DFT results

Task: estimate the r2SCAN result for KBiTiO4 (P2_1/c).
Answer: energy above hull 1 meV/atom, cohesive energy 5.08 eV/atom, density 5.89 g/cm³ and formation energy with spin-orbit coupling -2.277 eV/atom

Q: What does r2SCAN give for CoGeOSe (Pca21)?
A: The energy above hull is 234 meV/atom, the cohesive energy is 4.12 eV/atom and the density is 5.03 g/cm³.

Q: What does r2SCAN+U+rVV10 give for CoH2Br2 (C2/m)?
A: The energy above hull is 11 meV/atom and the density is 3.56 g/cm³.

Q: What does r2SCAN+rVV10 give for Rb2TeSe4 (C2/m)?
A: The energy above hull is 0.0 meV/atom, the cohesive energy is 2.89 eV/atom, the density is 4.57 g/cm³ and the formation energy with spin-orbit coupling is -0.748 eV/atom.

Task: estimate the r2SCAN+rVV10 result for Tl2OsBr4F2 (C2/m).
Answer: energy above hull 23 meV/atom, cohesive energy 3.39 eV/atom, density 6.98 g/cm³ and formation energy with spin-orbit coupling -1.020 eV/atom

Task: estimate the r2SCAN+U result for RbCu2(SO4)2(OH)·H2O (Cm).
Answer: energy above hull 0.0 meV/atom and density 3.66 g/cm³

Q: What does r2SCAN+rVV10 give for C14H9NOS (P2_1)?
A: The energy above hull is 245 meV/atom, the cohesive energy is 5.37 eV/atom and the density is 1.44 g/cm³.

Task: estimate the r2SCAN+U result for BiUTiO6 (P-31c).
Answer: energy above hull 49 meV/atom and density 7.77 g/cm³